At the AM05 level, L12 Pt₃Sn (Pm3̄m) shows a conventional cell volume of 63.77 Å³, a number of formula units Z of 1 and a volume per atom of 15.94 Å³.

According to DFT (r2SCAN), AgCl₃Na₂ (Fmmm) has a unit cell volume (Z = 4) of 522.3 Å³ and a volume per atom of 21.76 Å³.

According to DFT (r2SCAN), AlLiO₆Ti₂ (P4/mmm) has a unit cell volume (10 atoms) of 108.9 Å³.

At the r2SCAN+rVV10 level, CdCu₂GeTe₄ (I4̄2m) shows a unit cell volume of 450.7 Å³, a number of atoms in the cell of 16 and a volume per atom of 28.17 Å³.

At the DFT (r2SCAN) level, MoV2TaC4 (Pmm2) shows a conventional cell volume of 79.14 Å³ and a number of atoms in the cell of 8.

At the HSEsol level, wurtzite BeTe (P6₃mc) shows a volume of the conventional unit cell of 87.64 Å³, a number of formula units Z of 2 and a volume per atom of 21.91 Å³.

According to DFT (r2SCAN), CCuTi₃ (Pm3̄m) has a cell volume of 70.05 Å³, a number of atoms in the cell of 5 and a volume per atom of 14.01 Å³.

According to PET-OMat-S (machine-learned potential), Ir₃MnSc₂ (P3̄m1) has a conventional cell volume (6 atoms) of 95.46 Å³.

According to DFT (PBEsol), Sc4Ir3Pd (Cmmm) has a volume of the conventional unit cell of 263.6 Å³ and a number of formula units Z of 2.

According to PET-OMat-S (machine-learned potential), cubic perovskite CdCsF₃ (Pm3̄m) has a unit cell volume (Z = 1) of 94.90 Å³.

At the DFT (r2SCAN) level, LaIr2Ga3 (Cmcm) shows a conventional cell volume of 438.7 Å³, a number of formula units Z of 4 and a volume per atom of 18.28 Å³.

At the DFT (PBEsol) level, In₂NiZn (P3̄m1) shows a unit cell volume (Z = 1) of 75.03 Å³.

At the DFT (r2SCAN) level, MnNiZn (I4mm) shows a conventional cell volume of 76.14 Å³ and a number of atoms in the cell of 6.

According to DFT (PBEsol), CP₂Sr (R3̄m) has a unit-cell volume (hexagonal axes) of 358.0 Å³ and a number of atoms in the cell of 12.

According to DFT (r2SCAN), HNi₅ (I4/m) has a cell volume V of 109.4 Å³, a number of formula units Z of 2 and a volume per atom of 9.120 Å³.

According to DFT (LDA), Pb₂Se₂TeZn (P3̄m1) has a unit cell volume (6 atoms) of 153.4 Å³.

According to PBE+D3(BJ), As₂In₄PSb (Cm) has a cell volume V of 472.7 Å³ and a number of atoms in the cell of 16.

According to DFT (LDA), Al₃NbRu₂ (P4/mmm) has a volume of the unit cell (6 atoms) of 83.82 Å³.

According to rev-vdW-DF2, GaN (P63/mmc) has a unit-cell volume (4 atoms) of 63.27 Å³.

According to r2SCAN+rVV10, Ca₂S₄SnTl₂ (P3̄m1) has a unit cell volume of 232.7 Å³ and a number of formula units Z of 1.

At the DFT (r2SCAN) level, Mn2Fe2GeP (P-6) shows a volume of the unit cell (Z = 3) of 220.0 Å³.

According to DFT (PBEsol), Zn3Hg2S4Te (Imm2) has a unit cell volume (20 atoms) of 463.5 Å³ and a volume per atom of 23.18 Å³.

According to PET-OMat-S (machine-learned potential), Ga₃InP₂Sb₂ (P3m1) has a volume of the unit cell of 214.2 Å³, a number of formula units Z of 1 and a volume per atom of 26.77 Å³.

At the DFT (r2SCAN) level, Fe4Mn2CoPt (P4/mmm) shows a volume of the conventional unit cell of 101.7 Å³, a number of atoms in the cell of 8 and a volume per atom of 12.72 Å³.

According to DFT (r2SCAN), FeRuY₂Zn (Imm2) has a unit cell volume of 197.6 Å³ and a number of formula units Z of 2.

At the PBEsol+U level, OSc₆Zn₂ (Fm3̄m) shows a cell volume V (36 atoms) of 655.8 Å³.

According to DFT (r2SCAN), Ca3Al2Ge3O12 (C2) has a unit cell volume of 475.6 Å³ and a number of atoms in the cell of 40.

According to DFT (PBEsol), BiO₆Sr₂Ta (P2₁/c) has a cell volume V of 294.5 Å³ and a number of atoms in the cell of 20.

At the rev-vdW-DF2 level, Br₄K₂Pt (P4/mmm) shows a unit cell volume of 230.7 Å³ and a number of atoms in the cell of 7.

According to HSEsol, AgAuBr₆Rb₂ (C2/m) has a volume of the conventional unit cell of 660.4 Å³ and a number of atoms in the cell of 20.

According to hybrid DFT (HSE06), Ge₂S₄SbScSe (Cm) has a conventional cell volume (18 atoms) of 436.2 Å³.

At the DFT (r2SCAN) level, BaLu₂O₅Sr₂Te (I4mm) shows a unit cell volume of 856.4 Å³ and a number of formula units Z of 4.